Simulation summary

crystal & space group & method & remark & result \\
\hline
gamma-CuI & F-43m & HSE06+D3 & - & unit-cell volume 212.2 Å³; number of formula units Z 4 \\
C$_{9}$H$_{7}$AgBF$_{4}$N$_{7}$ & P2$_{1}$/m & r2SCAN+rVV10 & - & unit-cell volume (58 atoms) 599.1 Å³ \\
YSnRuO$_{6}$ & Pna2$_{1}$ & r2SCAN meta-GGA & - & unit-cell volume (36 atoms) 433.1 Å³ \\
ThScMn4 & Cmc21 & r2SCAN meta-GGA & - & unit-cell volume 451.0 Å³; number of formula units Z 4; volume per atom 18.79 Å³ \\
Ca$_{3}$SnTe$_{4}$ & Pm$\bar{3}$m & r2SCAN meta-GGA & - & unit-cell volume (8 atoms) 262.2 Å³; volume per atom 32.78 Å³ \\
Nb$_{3}$Ag & Pm$\bar{3}$m & PET-OMat-S (machine-learned potential) & - & unit-cell volume 72.60 Å³; number of atoms in the cell 4 \\
Ta2Cu3 & P4/nmm & DFT-LDA & - & unit-cell volume 135.5 Å³; number of formula units Z 2 \\
double perovskite Ba$_{2}$NiMoO$_{6}$ & Fm$\bar{3}$m & r2SCAN+U+rVV10 & - & unit-cell volume 519.2 Å³; number of atoms in the cell 40; volume per atom 12.98 Å³ \\
GaAl7N4P4 & R3m & PET-OMAD-S (machine-learned potential) & - & unit-cell volume (hexagonal axes) 718.2 Å³; number of formula units Z 3 \\
disodium tetratellurite & P$\bar{1}$ & r2SCAN+rVV10 & - & unit-cell volume 449.7 Å³; number of atoms in the cell 30; volume per atom 14.99 Å³ \\
Ag$_{2}$AlGaS$_{4}$ & C2 & r2SCAN meta-GGA & - & unit-cell volume 341.2 Å³; number of formula units Z 2 \\
InBi2FeO6 & R3 & DFT (PBE) & - & unit-cell volume (hexagonal axes, 30 atoms) 425.9 Å³ \\
Y2Pd5Ge2 & P4/mmm & r2SCAN meta-GGA & - & unit-cell volume 159.2 Å³; number of atoms in the cell 9; volume per atom 17.69 Å³ \\
NiCu & C2/m & EAM (force field) & - & unit-cell volume (Z = 4) 90.68 Å³ \\
La$_{3}$NiN$_{3}$ & P4/mmm & MACE-MPA-0 (machine-learned potential) & - & unit-cell volume 122.8 Å³; number of atoms in the cell 7; volume per atom 17.54 Å³ \\
RhGe & Pnma & r2SCAN meta-GGA & - & unit-cell volume (Z = 4) 121.0 Å³ \\
BaLaTe$_{2}$ & R$\bar{3}$m & r2SCAN meta-GGA & - & unit-cell volume (hexagonal axes) 460.2 Å³; number of atoms in the cell 12 \\
zinc-blende GaN & F-43m & DFT-LDA & - & unit-cell volume (Z = 4) 88.72 Å³; volume per atom 11.09 Å³ \\
Au$_{2}$As & Fd$\bar{3}$m & PET-MAD-S 1.6 (machine-learned potential) & - & unit-cell volume (Z = 8) 462.3 Å³ \\
Li4OBr2 & I4/mmm & r2SCAN-L & doubtful: the cell isn't fully relaxed & unit-cell volume 206.9 Å³; number of formula units Z 2 \\
Ba$_{5}$Sb$_{2}$OTe & P4/mmm & MACE-MPA-0 (machine-learned potential) & - & unit-cell volume 354.5 Å³; number of formula units Z 1; volume per atom 39.39 Å³ \\
Ta4AuSiC2 & P-6m2 & r2SCAN+SOC & - & unit-cell volume (Z = 1) 113.8 Å³ \\
ZnBeTe2 & I-42d & r2SCANh & - & unit-cell volume 406.1 Å³; number of formula units Z 4 \\
AgNi$_{7}$ & P4/mmm & DFT (PBEsol) & - & unit-cell volume 89.52 Å³; number of formula units Z 1 \\